When CaCoN [P4$_2$/mmc] is calculated with r2SCAN, the volume of the unit cell is 89.28 Å³, the number of atoms in the cell is 6 and the volume per atom is 14.88 Å³. We ran PBE on Ba2HfZrO6 [P4/mmm] and found that its volume of the unit cell is 150.7 Å³ and its number of formula units Z is 1. We ran PBEsol on Ti5Cu [Cmmm] and found that its volume of the unit cell is 187.2 Å³ and its number of formula units Z is 2. When Y$_5$Ru$_2$Zn [I4/mcm] is calculated with r2SCAN, the volume of the unit cell is 780.2 Å³ and the number of formula units Z is 4. When InGaP$_2$ [P3m1] is calculated with WC, the volume of the unit cell (8 atoms) is 181.8 Å³ and the volume per atom is 22.73 Å³. We ran r²SCAN+rVV10 on NaMn$_2$AsTe [P2/m] and found that its volume of the unit cell (Z = 2) is 239.9 Å³. When Sc2HfRh3Ge3 [Amm2] is calculated with r2SCAN, the volume of the unit cell is 294.5 Å³, the number of atoms in the cell is 18 and the volume per atom is 16.36 Å³. We ran rev-vdW-DF2 on InSb7(PO4)8 [Cm] and found that its volume of the unit cell is 1299 Å³, its number of formula units Z is 2 and its volume per atom is 13.53 Å³. When Ba$_3$SrTa$_2$O$_9$ [P-3m1] is calculated with LDA, the volume of the unit cell (15 atoms) is 223.0 Å³. We ran MACE-MPA-0 (machine-learned potential) on InSb [P-6m2] and found that its volume of the unit cell is 55.21 Å³, its number of atoms in the cell is 2 and its volume per atom is 27.60 Å³. When Ag$_2$CdPbO$_4$ [I-42m] is calculated with HSEsol, the volume of the unit cell (Z = 2) is 265.0 Å³. We ran vdW-DF2 on W$_2$CSi [Imm2] and found that its volume of the unit cell is 110.7 Å³ and its number of formula units Z is 2. When Pb$_{16}$Zr$_{12}$Ti$_3$OsO$_{48}$ [P1] is calculated with r2SCAN, the volume of the unit cell is 1133 Å³ and the number of formula units Z is 1. We ran r2SCAN on PaTaC$_2$ [R-3m] and found that its volume of the unit cell (hexagonal axes, Z = 3) is 160.6 Å³. We ran r2SCAN on LiV$_3$O$_6$ [R3] and found that its volume of the unit cell (hexagonal axes, Z = 3) is 286.5 Å³. When WPtCd [P4/nmm] is calculated with r2SCAN, the volume of the unit cell is 101.3 Å³ and the number of atoms in the cell is 6.